Mg6PdPt (space group R-3m) by r²SCAN -> stiffness matrix element C11 138 GPa, stiffness matrix element C12 51.8 GPa, stiffness matrix element C13 34.6 GPa, stiffness matrix element C33 154 GPa, stiffness matrix element C44 25.8 GPa, stiffness matrix element C14 -24.2 GPa
KFeH4P4O14 (space group P-1) by r2SCAN+U+rVV10 -> stiffness matrix element C44 35.4 GPa, stiffness matrix element C55 42.6 GPa, stiffness matrix element C66 23.7 GPa, stiffness matrix element C14 5.8 GPa, stiffness matrix element C15 -14.9 GPa, stiffness matrix element C16 -8.3 GPa
BaPdBi2 (space group Cmcm) by r2SCAN+rVV10 -> stiffness matrix element C11 71.9 GPa, stiffness matrix element C12 39.7 GPa, stiffness matrix element C13 37.9 GPa, stiffness matrix element C22 89.5 GPa, stiffness matrix element C23 48.1 GPa, stiffness matrix element C33 92.4 GPa
MnPd5Bi (space group P4/mmm) by r²SCAN -> stiffness matrix element C11 174 GPa, stiffness matrix element C12 105 GPa, stiffness matrix element C13 121 GPa, stiffness matrix element C33 177 GPa, stiffness matrix element C44 63.9 GPa, stiffness matrix element C66 64.5 GPa